Computed values

[PET-MAD-S 1.6 (machine-learned potential)] Nb5Zn [P-62m]: unit cell volume (Z = 1) = 107.6 Å³
[PET-OMat-S (machine-learned potential)] HfTi5Ni4Zn2 intermetallic [I4/mmm]: unit cell volume = 351.5 Å³, number of atoms in the cell = 24
[r²SCAN] nickel palladium phosphide Ni3PdP2 [P-62m]: unit cell volume = 210.1 Å³, number of formula units Z = 3
[PBE] IrPS [Pca21]: unit cell volume = 184.4 Å³, number of formula units Z = 4
[r²SCAN] Rb2LaNb2O7Cl [P4/mmm]: unit cell volume (Z = 1) = 227.6 Å³
[SCAN] AsCuS2 [P3m1]: unit cell volume (4 atoms) = 72.35 Å³
[r²SCAN] ThRu2Al intermetallic [Fm-3m]: unit cell volume (16 atoms) = 284.5 Å³
[r²SCAN] TiFe2Ni9 intermetallic [P4/mmm]: unit cell volume (Z = 1) = 132.6 Å³
[r²SCAN] Ta4GaAlC2 [Amm2]: unit cell volume = 228.1 Å³, number of formula units Z = 2
[r²SCAN] U2O2Cl5 [Cmmm]: unit cell volume (Z = 2) = 482.7 Å³
[LDA] potassium gold cadmium sulfide KAuCdS2 [P2/c]: unit cell volume = 239.2 Å³, number of atoms in the cell = 10
[SevenNet-l3i5 (machine-learned potential)] BaAg2VSe3S [P1] (remark: doubtful: it relaxed to a cell whose proportions differ from the given one's by over 8%): unit cell volume (Z = 1) = 218.9 Å³
[r²SCAN] cesium vanadium selenide Cs2VSe3 [Cmcm]: unit cell volume = 830.2 Å³, number of atoms in the cell = 24
[PBEsol] magnesium telluride MgTe [Fm-3m]: unit cell volume (Z = 4) = 206.0 Å³
[SOGGA11] Ta2RhCo intermetallic [P4/mmm]: unit cell volume (Z = 1) = 61.04 Å³
[r²SCAN] MgAg6Zn2 [C2/c]: unit cell volume (Z = 4) = 603.4 Å³
[PBE] ReO3-type WO3: unit cell volume (Z = 1) = 55.95 Å³
[r²SCAN] Cu4Au3Al intermetallic [P4/mmm]: unit cell volume (8 atoms) = 113.2 Å³, volume per atom = 14.15 Å³
[r²SCAN] lutetium platinum phosphide LuPtP [Pnma]: unit cell volume = 207.1 Å³, number of formula units Z = 4
[MACE-MPA-0+D3(BJ) (machine-learned potential)] Sr3O2Se [P-3m1]: unit cell volume (6 atoms) = 126.7 Å³
[r²SCAN] Mn5GeB2 [I4/mcm]: unit cell volume (Z = 4) = 342.7 Å³
[r²SCAN] BaRu2Ga8 intermetallic [Pbam]: unit cell volume = 799.0 Å³, number of formula units Z = 4
[r²SCAN+rVV10] lithium silver bromide LiAgBr2 [I-42d]: unit cell volume (16 atoms) = 427.7 Å³
[r²SCAN+rVV10] cerium antimonide CeSb [P4/mmm]: unit cell volume = 57.54 Å³, number of formula units Z = 1
[PBEsol] ZnAu2Al intermetallic [P4/mmm]: unit cell volume = 62.30 Å³, number of formula units Z = 1
[HSE06] NaLaIn2Cl6 [R3]: unit cell volume (hexagonal axes, 30 atoms) = 986.7 Å³
[PBEsol] AlB2-type YB2 [P6/mmm]: unit cell volume (Z = 1) = 35.52 Å³
[r²SCAN+rVV10] TaRu2Ag intermetallic [I-4m2]: unit cell volume = 120.3 Å³, number of formula units Z = 2, volume per atom = 15.04 Å³
[PBEsol] lead tin titanium oxide Pb2SnTiO6 [P4mm]: unit cell volume = 131.6 Å³, number of atoms in the cell = 10
[r²SCAN+rVV10] yttrium scandium indium nitride YScInN3 [I4mm]: unit cell volume = 155.2 Å³, number of atoms in the cell = 12
[LDA] Be2CuScTe4 [I-42m]: unit cell volume (Z = 2) = 396.1 Å³, volume per atom = 24.76 Å³
[SevenNet-l3i5+D3(BJ) (machine-learned potential)] Al2Si4Se11 [P-1]: unit cell volume (17 atoms) = 452.8 Å³